Simulation summary

We ran r²SCAN on CsLuO8W2 in P2/c, No. 13 and found that its magnitude of the Lu quadrupole coupling constant is 641 MHz, its highest nuclear quadrupole resonance frequency of lutetium is 132 MHz, its Vzz(W) is -37.9 ×10²¹ V/m² and its W-site field-gradient asymmetry parameter is 0.14.